r2SCAN predicts that the 99Ru Mössbauer spectrum of LaRuIrP2 (space group P4/nmm) has a Ru isomer shift relative to Ru metal of -0.48 mm/s, a Ru Mössbauer quadrupole coupling constant e²qQ of 0.01 mm/s, an electric field gradient Vzz at Ru of 0.188 ×10²¹ V/m² and an EFG asymmetry parameter η at the Ru site of 0.00.

r2SCAN predicts that the 99Ru Mössbauer spectrum of ZnRhRuMn (space group F-43m) has a Ru isomer shift relative to Ru metal of -0.35 mm/s, a Ru Mössbauer quadrupole coupling constant e²qQ of -0.09 mm/s, an electric field gradient Vzz at Ru of -1.19 ×10²¹ V/m² and an EFG asymmetry parameter η at the Ru site of 0.00.

r2SCAN gives the 99Ru Mössbauer spectrum of RuY3 (space group Cmcm) a Ru isomer shift relative to Ru metal of 0.21 mm/s, a Ru Mössbauer quadrupole coupling constant e²qQ of -0.39 mm/s, an electric field gradient Vzz at Ru of -5.07 ×10²¹ V/m² and an EFG asymmetry parameter η at the Ru site of 0.45.

r2SCAN predicts that the 99Ru Mössbauer spectrum of RuY2B6 (space group Pbam) has a Ru isomer shift relative to Ru metal of -0.24 mm/s, a Ru Mössbauer quadrupole coupling constant e²qQ of -0.24 mm/s, an electric field gradient Vzz at Ru of -3.09 ×10²¹ V/m² and an EFG asymmetry parameter η at the Ru site of 0.27.

r2SCAN predicts that the 99Ru Mössbauer spectrum of Ru2Sr2CP2 (space group C2/m) has a Ru isomer shift relative to Ru metal of -0.14 mm/s, a Ru Mössbauer quadrupole coupling constant e²qQ of 0.14 mm/s, an electric field gradient Vzz at Ru of 1.87 ×10²¹ V/m² and an EFG asymmetry parameter η at the Ru site of 0.86.

r2SCAN predicts that the 99Ru Mössbauer spectrum of RuRaTeO6 (space group P312) has a Ru isomer shift relative to Ru metal of -0.25 mm/s, a Ru Mössbauer quadrupole coupling constant e²qQ of -1.43 mm/s, an electric field gradient Vzz at Ru of -18.4 ×10²¹ V/m² and an EFG asymmetry parameter η at the Ru site of 0.00.

r2SCAN predicts that the 99Ru Mössbauer spectrum of Ga6CuRuBa2 (space group R-3m) has a Ru isomer shift relative to Ru metal of -0.38 mm/s, a Ru Mössbauer quadrupole coupling constant e²qQ of 0.13 mm/s, an electric field gradient Vzz at Ru of 1.72 ×10²¹ V/m² and an EFG asymmetry parameter η at the Ru site of 0.01.

r2SCAN gives the 99Ru Mössbauer spectrum of ZnRuSc (space group I4mm) a Ru isomer shift relative to Ru metal of -0.34 mm/s, a Ru Mössbauer quadrupole coupling constant e²qQ of 0.18 mm/s, an electric field gradient Vzz at Ru of 2.38 ×10²¹ V/m² and an EFG asymmetry parameter η at the Ru site of 0.00.

r2SCAN gives the 99Ru Mössbauer spectrum of Ru3Sc3SiSb2 (space group P-62m) a Ru isomer shift relative to Ru metal of -0.44 mm/s, a Ru Mössbauer quadrupole coupling constant e²qQ of 0.18 mm/s, an electric field gradient Vzz at Ru of 2.38 ×10²¹ V/m² and an EFG asymmetry parameter η at the Ru site of 0.47.